{"formula": "AgNiF6", "sg": "P-1", "xc": "r²SCAN+U", "atomic volume [Å³/atom]": 12.0}
{"formula": "MgAgAu", "sg": "P63/mmc", "xc": "DFT-r2SCAN", "atomic volume [Å³/atom]": 17.6}
{"formula": "half-Heusler ScNiSb", "sg": "F4̄3m", "case": "+0.75% biaxial strain in the (001) plane", "xc": "vdW-DF-cx", "atomic volume [Å³/atom]": 18.8}
{"formula": "monoclinic Sr₂FeRuO₆", "sg": "C2/m", "xc": "DFT-r2SCAN", "atomic volume [Å³/atom]": 12.0}
{"formula": "rhombohedral TiTa₂Os₂", "sg": "R3̄m", "xc": "DFT-PBE", "atomic volume [Å³/atom]": 16.1}
{"formula": "rhombohedral TiAl₂B₆", "sg": "R3̄m", "xc": "PET-OMAD-S (machine-learned potential)", "atomic volume [Å³/atom]": 8.4}
{"formula": "TcOF5", "sg": "Pna21", "xc": "r²SCAN+rVV10", "atomic volume [Å³/atom]": 12.9}
{"formula": "rhombohedral yttrium oxybromide", "sg": "R3̄m", "xc": "r²SCAN+D4", "atomic volume [Å³/atom]": 21.0}
{"formula": "SrMgCdP2", "sg": "P3m1", "xc": "r²SCAN+rVV10", "atomic volume [Å³/atom]": 23.3}
{"formula": "cubic YPdCu₄", "sg": "F4̄3m", "xc": "DFT-r2SCAN", "atomic volume [Å³/atom]": 14.4}
{"formula": "LiThIr2", "sg": "Fm-3m", "case": "no spin", "xc": "DFT-r2SCAN", "atomic volume [Å³/atom]": 18.4}
{"formula": "trigonal PdNiSn₂", "sg": "P3̄m1", "xc": "DFT-PBEsol", "atomic volume [Å³/atom]": 18.2}